First-principles data

* orthorhombic ScIrSb (Pnma, no. 62): r²SCAN Sb 5p electron count per atom (filled states) 3.6, DOS-weighted average of E − EF over occupied Sb 5p states -4.33 eV
* cubic TiTaW2 (F-43m, no. 216): r²SCAN Ti 3d electron count per atom (filled states) 2.9, DOS-weighted average of E − EF over occupied Ti 3d states -1.45 eV, Ta 5d electron count per atom (filled states) 4.1, DOS-weighted average of E − EF over occupied Ta 5d states -1.98 eV, W 5d electron count per atom (filled states) 5.0, DOS-weighted average of E − EF over occupied W 5d states -2.19 eV
* triclinic C16H15N5O (P-1, no. 2): r2SCAN+rVV10 N 2p electron count per atom (filled states) 3.1, DOS-weighted average of E − E_VBM over occupied N 2p states -5.35 eV
* trigonal LaCoRuO6 (P312, no. 149): r2SCAN+U Ru 4d electron count per atom (filled states) 5.4, DOS-weighted average of E − EF over occupied Ru 4d states -4.79 eV, O 2p electron count per atom (filled states) 4.8, DOS-weighted average of E − EF over occupied O 2p states -3.38 eV
* triclinic Pd4AgAu2 (P1, no. 1): r²SCAN Pd 4d electron count per atom (filled states) 9.4, DOS-weighted average of E − EF over occupied Pd 4d states -2.04 eV, Ag 4d electron count per atom (filled states) 9.8, DOS-weighted average of E − EF over occupied Ag 4d states -4.15 eV, Au 5d electron count per atom (filled states) 9.7, DOS-weighted average of E − EF over occupied Au 5d states -3.94 eV
* tetragonal Ca2MgPt4Ge3 (P-4m2, no. 115): r²SCAN Pt 5d electron count per atom (filled states) 9.1, DOS-weighted average of E − EF over occupied Pt 5d states -3.81 eV, Ge 4s electron count per atom (filled states) 1.6, DOS-weighted average of E − EF over occupied Ge 4s states -9.28 eV, Ge 4p electron count per atom (filled states) 3.2, DOS-weighted average of E − EF over occupied Ge 4p states -3.86 eV
* tetragonal V4AlSn (P4/mmm, no. 123): r²SCAN Sn 5p electron count per atom (filled states) 3.0, DOS-weighted average of E − EF over occupied Sn 5p states -3.52 eV
* orthorhombic Ca2Pd2Ge (Fdd2, no. 43): r²SCAN Pd 4d electron count per atom (filled states) 9.5, DOS-weighted average of E − EF over occupied Pd 4d states -3.45 eV, Ge 4s electron count per atom (filled states) 1.6, DOS-weighted average of E − EF over occupied Ge 4s states -8.95 eV, Ge 4p electron count per atom (filled states) 3.6, DOS-weighted average of E − EF over occupied Ge 4p states -2.89 eV
* Ta3Mo2Mn (Cmmm): r²SCAN Ta 5d electron count per atom (filled states) 3.9, DOS-weighted average of E − EF over occupied Ta 5d states -2.30 eV, Mo 4d electron count per atom (filled states) 5.4, DOS-weighted average of E − EF over occupied Mo 4d states -2.17 eV, Mn 3d electron count per atom (filled states) 5.9, DOS-weighted average of E − EF over occupied Mn 3d states -1.55 eV
* orthorhombic ScAu2Sn (Cmcm, no. 63): r²SCAN Sn 5p electron count per atom (filled states) 3.0, DOS-weighted average of E − EF over occupied Sn 5p states -3.52 eV
* TlInTiF6 (Cm): r2SCAN+U In 5p electron count per atom (filled states) 0.5, DOS-weighted average of E − E_VBM over occupied In 5p states -4.04 eV, Ti 3d electron count per atom (filled states) 1.7, DOS-weighted average of E − E_VBM over occupied Ti 3d states -5.24 eV, F 2p electron count per atom (filled states) 5.5, DOS-weighted average of E − E_VBM over occupied F 2p states -4.09 eV
* Ag2Se (P4/nmm): r2SCAN+rVV10 Ag 4d electron count per atom (filled states) 9.8, DOS-weighted average of E − E_VBM over occupied Ag 4d states -4.15 eV, Se 4p electron count per atom (filled states) 4.8, DOS-weighted average of E − E_VBM over occupied Se 4p states -3.16 eV
* cubic YbMg (Pm-3m, no. 221): r²SCAN Yb 5d electron count per atom (filled states) 2.2, DOS-weighted average of E − EF over occupied Yb 5d states -1.49 eV, Yb 4f electron count per atom (filled states) 13.8, DOS-weighted average of E − EF over occupied Yb 4f states -0.36 eV
* monoclinic Li4(O2)9 (P2_1/c, no. 14): r²SCAN O 2p electron count per atom (filled states) 4.0, DOS-weighted average of E − E_VBM over occupied O 2p states -5.79 eV
* trigonal Cr5Se6 (P-31c, no. 163): r²SCAN Cr 3d electron count per atom (filled states) 4.8, DOS-weighted average of E − EF over occupied Cr 3d states -2.56 eV, Se 4p electron count per atom (filled states) 4.7, DOS-weighted average of E − EF over occupied Se 4p states -4.01 eV
* C14H10N6S4Zn (P21212): r2SCAN+rVV10 H 1s electron count per atom (filled states) 0.6, DOS-weighted average of E − E_VBM over occupied H 1s states -6.92 eV, S 3p electron count per atom (filled states) 4.3, DOS-weighted average of E − E_VBM over occupied S 3p states -1.73 eV